DFT results

Calculations on CoMoTiHf (space group P4mm) with PBEsol+DMFT yield an electronic heat capacity coefficient γ of 12.672 mJ/(mol K²).
Calculations on HfVTiTaS<sub>8</sub> (space group P2/m) with PBEsol+DMFT yield an electronic heat capacity coefficient γ of 57.41 mJ/(mol K²).
With PBEsol+DMFT, we obtain for Mn<sub>3</sub>N (space group P-6m2) an electronic heat capacity coefficient γ of 9.244 mJ/(mol K²).
With PBEsol+DMFT, we obtain for CoIrNb<sub>6</sub> (space group I4/mmm) (at the lattice parameters of V<sub>6</sub>IrCo) an electronic heat capacity coefficient γ of 15.304 mJ/(mol K²).
Calculations on SnRhCoSc (space group Pmmm) with PBEsol+DMFT (remark: doubtful: the result may owe much to the strain of another method's geometry) yield an electronic heat capacity coefficient γ of 18.880 mJ/(mol K²).
With PBEsol+DMFT, we obtain for V<sub>2</sub>NiCoSb<sub>4</sub> (space group P-3m1) (under biaxial strain of +1.5% in the (0001) plane) an electronic heat capacity coefficient γ of 25.928 mJ/(mol K²).
Calculations on Mo<sub>3</sub>S<sub>4</sub>Se<sub>2</sub> (space group Cm) (at the lattice parameters of Hf<sub>3</sub>S<sub>4</sub>Se<sub>2</sub>) with PBEsol+DMFT yield an electronic heat capacity coefficient γ of 32.751 mJ/(mol K²).
Calculations on TaCo2Al3 (space group P4/mmm) with PBEsol+DMFT yield an electronic heat capacity coefficient γ of 9.792 mJ/(mol K²).
With PBEsol+DMFT, we obtain for Mo<sub>3</sub>Ti (space group Fm-3m) (under an applied pressure of 5 GPa) an electronic heat capacity coefficient γ of 7.824 mJ/(mol K²).
Calculations on 2H-VSe<sub>2</sub> with PBEsol+DMFT yield an electronic heat capacity coefficient γ of 14.955 mJ/(mol K²).
Calculations on ReSnNb<sub>2</sub>Se<sub>8</sub> (space group Cm) (+1.5% [010] uniaxial strain) with PBEsol+DMFT yield an electronic heat capacity coefficient γ of 13.34 mJ/(mol K²).
With PBEsol+DMFT, we obtain for SnGa<sub>2</sub>Ni<sub>2</sub> (space group P-3m1) an electronic heat capacity coefficient γ of 3.270 mJ/(mol K²).
With PBEsol+DMFT, we obtain for Pd<sub>6</sub>SbTe<sub>2</sub> (space group I4mm) an electronic heat capacity coefficient γ of 9.018 mJ/(mol K²).
With PBEsol+DMFT, we obtain for the (100) surface of Ti2Pt3Zn (space group C2/m) (4.1 Å film) an electronic heat capacity coefficient γ of 15.798 mJ/(mol K²).
Calculations on NiPt<sub>5</sub>Sb (space group P4/mmm) with PBEsol+DMFT yield an electronic heat capacity coefficient γ of 21.210 mJ/(mol K²).
With PBEsol+DMFT, we obtain for V<sub>4</sub>Hf (space group C2/m) an electronic heat capacity coefficient γ of 23.755 mJ/(mol K²).
With PBEsol+DMFT, we obtain for NbS<sub>2</sub> (space group Fmm2) an electronic heat capacity coefficient γ of 7.401 mJ/(mol K²). In the lab, NbS2 (phase not stated) shows a Sommerfeld coefficient of 10.71 mJ/(mol K²).
With PBEsol+DMFT, we obtain for Mo<sub>2</sub>VHfN<sub>4</sub> (space group P3m1) an electronic heat capacity coefficient γ of 15.752 mJ/(mol K²).
With PBEsol+DMFT, we obtain for B19 PtV an electronic heat capacity coefficient γ of 6.512 mJ/(mol K²).
With PBEsol+DMFT, we obtain for Ru3RhPt2 (space group P3m1) an electronic heat capacity coefficient γ of 17.430 mJ/(mol K²).
With PBEsol+DMFT, we obtain for Ni9CdIn2 (space group P-3m1) (on the lattice of Pt9CdIn2) an electronic heat capacity coefficient γ of 308.6 mJ/(mol K²).
Calculations on ZnNb<sub>2</sub> (space group I4/mmm) with PBEsol+DMFT yield an electronic heat capacity coefficient γ of 6.633 mJ/(mol K²).
Calculations on Ni<sub>2</sub>MoCrTi<sub>4</sub> (space group P4/mmm) with PBEsol+DMFT yield an electronic heat capacity coefficient γ of 25.240 mJ/(mol K²).
Calculations on a (100)-oriented film of Al<sub>2</sub>PdTi<sub>3</sub> (thickness ≈ 10 Å, indexed as {110} in the underlying tetragonal cell) with PBEsol+DMFT yield an electronic heat capacity coefficient γ of 30.822 mJ/(mol K²).
Calculations on CoNi4 (space group I4/m) with PBEsol+DMFT yield an electronic heat capacity coefficient γ of 127.70 mJ/(mol K²).
Calculations on AlGaFe (space group I4mm) with PBEsol+DMFT yield an electronic heat capacity coefficient γ of 2.154 mJ/(mol K²).
Calculations on γ-AlTi (strained +1.2% in shear between [001] and [110]) with PBEsol+DMFT yield an electronic heat capacity coefficient γ of 5.764 mJ/(mol K²).
With PBEsol+DMFT, we obtain for V<sub>2</sub>HfN (space group P4/nmm) an electronic heat capacity coefficient γ of 12.832 mJ/(mol K²).
Calculations on TiReSe<sub>4</sub> (space group Cmmm) with PBEsol+DMFT yield an electronic heat capacity coefficient γ of 14.160 mJ/(mol K²).
Calculations on LaCoSb (space group I41md) with PBEsol+DMFT yield an electronic heat capacity coefficient γ of 15.105 mJ/(mol K²).
Calculations on WTi2Se6 (space group P-6m2) with PBEsol+DMFT yield an electronic heat capacity coefficient γ of 3.618 mJ/(mol K²).
With PBEsol+DMFT, we obtain for Ir<sub>2</sub>Ru<sub>3</sub>Cu<sub>3</sub> (space group P-6m2) (m/n superlattice, m = 1, n = 1) an electronic heat capacity coefficient γ of 25.016 mJ/(mol K²).